[r2SCAN] hexagonal NaPRb2 (P63/mmc), (0001) in-plane biaxial strain of +0.75%: lowest Γ-point phonon frequency excluding acoustic modes (imaginary reported as negative) = 51.83 1/cm
[PBEsol] orthorhombic Mn5Pt (Cmmm) (remark: doubtful): lowest Γ-point phonon frequency excluding acoustic modes (imaginary reported as negative) = 137.3 1/cm
[HSE06] rhombohedral AlF6Sb (R-3): lowest Γ-point phonon frequency excluding acoustic modes (imaginary reported as negative) = 71.50 1/cm
[rVV10] monoclinic CH4 (C2/c), pressurized to 8 GPa: lowest Γ-point phonon frequency excluding acoustic modes (imaginary reported as negative) = 150.7 1/cm
[LDA] orthorhombic AuSb (Cmcm): lowest Γ-point phonon frequency excluding acoustic modes (imaginary reported as negative) = 61.58 1/cm
[HSE06] alpha-GeTe, ε = +1% along [1-100], all other strain components zero: lowest Γ-point phonon frequency excluding acoustic modes (imaginary reported as negative) = 101.9 1/cm
[PBEsol] orthorhombic Al6AsP5 (C222), +0.8% strain applied along the [010] axis: lowest Γ-point phonon frequency excluding acoustic modes (imaginary reported as negative) = 107.3 1/cm, direction-averaged lattice contribution to the thermal conductivity at room temperature = 39.22 W/m-K, average lattice thermal conductivity of the isotopically pure crystal at room temperature = 39.22 W/m-K
[N12] CaMnF6 (R-3m): lowest Γ-point phonon frequency excluding acoustic modes (imaginary reported as negative) = -56.04 1/cm
[r2SCAN] tetragonal BeCd3S4 (I-42m): lowest Γ-point phonon frequency excluding acoustic modes (imaginary reported as negative) = 62.92 1/cm, mean electronic dielectric constant ε_∞ = 5.434, n_avg (long-wavelength limit, mean over directions) = 2.331, double refraction (n_e − n_o) = -0.020
[SevenNet-0 (machine-learned potential)] CsCl-type InRh (Pm-3m), (001) in-plane biaxial strain of -3%: lowest Γ-point phonon frequency excluding acoustic modes (imaginary reported as negative) = 148.0 1/cm
[LDA] trigonal AuNi2 (P-3m1): lowest Γ-point phonon frequency excluding acoustic modes (imaginary reported as negative) = 79.93 1/cm
[r2SCAN] orthorhombic ordered MgZn0.5Cd0.5TiO4 (Imm2): lowest Γ-point phonon frequency excluding acoustic modes (imaginary reported as negative) = 42.74 1/cm
[SevenNet-0 (machine-learned potential)] LuScAu2O6 (P2/m): lowest Γ-point phonon frequency excluding acoustic modes (imaginary reported as negative) = 58.58 1/cm
[PET-OMat-S (machine-learned potential)] tetragonal CaNi2Zr2 (I4/mmm), using the CaZr2Ir2 cell parameters: lowest Γ-point phonon frequency excluding acoustic modes (imaginary reported as negative) = 106.6 1/cm
[LDA] orthorhombic I3Rb2Tl (Immm), (001) in-plane biaxial strain of +1.5%: lowest Γ-point phonon frequency excluding acoustic modes (imaginary reported as negative) = 20.37 1/cm
[PBEsol] tetragonal Al5Co2Ni2Rh (P4/mmm): lowest Γ-point phonon frequency excluding acoustic modes (imaginary reported as negative) = 95.35 1/cm